Simulation summary

compound  symmetry  theory  result
Ga2Al3N5  C2/m  r²SCAN  volume of the unit cell (20 atoms) 174.1 Å³; volume per atom 8.707 Å³
BaSrCd2O2S2  P3m1  MACE-MPA-0 (machine-learned potential)  volume of the unit cell 187.0 Å³; number of formula units Z 1
Y3GaAlN5  Cm  PET-MAD-S 1.6 (machine-learned potential)  volume of the unit cell (20 atoms) 251.4 Å³; volume per atom 12.57 Å³
monoclinic Rb₂S₆Tb₃Tl  #12  MACE-MPA-0+D3(BJ) (machine-learned potential)  volume of the unit cell (24 atoms) 636.1 Å³
Zr2Fe3Sn  R-3m  GGA-PBE  volume of the unit cell (hexagonal axes) 292.7 Å³; number of formula units Z 3; volume per atom 16.26 Å³
triclinic Ba₂BeO₅Sr₂  #2  r²SCAN  volume of the unit cell 327.8 Å³; number of atoms in the cell 20
Zn4SSe3  P3m1  GGA-PBEsol  volume of the unit cell 172.9 Å³; number of atoms in the cell 8
tetragonal Hg₇Pt₂Rb₃  #139  r2SCAN+rVV10  volume of the unit cell 788.9 Å³; number of formula units Z 2; volume per atom 32.87 Å³
rhombohedral Be₁₅CrFe₇Si  #160  r²SCAN  volume of the unit cell (hexagonal axes) 642.2 Å³; number of formula units Z 3; volume per atom 8.920 Å³
berlinite (aluminium orthophosphate)  -  r²SCAN  volume of the unit cell (18 atoms) 232.0 Å³; volume per atom 12.89 Å³
trigonal AlAs₂Ga  #156  GGA-PBEsol  volume of the unit cell 91.29 Å³; number of formula units Z 1
calcium ferrite-type CaAl2O4  Pnma  SevenNet-0 (machine-learned potential)  volume of the unit cell 271.7 Å³; number of formula units Z 4
tetragonal Co₄LaSi₄Y₃  #99  GGA-PBE  volume of the unit cell (Z = 1) 217.9 Å³
rock-salt AlP  Fm-3m  PET-OMat-S (machine-learned potential)  volume of the unit cell (8 atoms) 129.7 Å³
tetragonal H₂Na₂S  #139  r²SCAN  volume of the unit cell (Z = 2) 145.7 Å³; volume per atom 14.57 Å³
MgAg2SnS4  I-4  r²SCAN  volume of the unit cell (Z = 2) 381.2 Å³
NbTa3Co7Cu  P3m1  MACE-MPA-0 (machine-learned potential)  volume of the unit cell (Z = 1) 154.2 Å³
TaSbO5  P21/c  r²SCAN  volume of the unit cell (Z = 4) 329.3 Å³
monoclinic Ge₂Li₂Te₃  #12  MS2  volume of the unit cell (Z = 2) 390.4 Å³
anticotunnite dilithium sulfide  -  r²SCAN  volume of the unit cell (12 atoms) 172.8 Å³; volume per atom 14.40 Å³
Zn2InN  R-3m  r²SCAN  volume of the unit cell (hexagonal axes, 12 atoms) 196.0 Å³; volume per atom 16.33 Å³
trigonal I₃La₄Sn₂  #164  optB86b-vdW  volume of the unit cell (9 atoms) 336.5 Å³; volume per atom 37.39 Å³
orthorhombic Tl₃PS₄ (thallium tetrathiophosphate)  #62  AM05  volume of the unit cell (Z = 4) 885.1 Å³
tetragonal Fe₂HoSn₂  #139  GGA-PBEsol  volume of the unit cell 196.7 Å³; number of formula units Z 2; volume per atom 19.67 Å³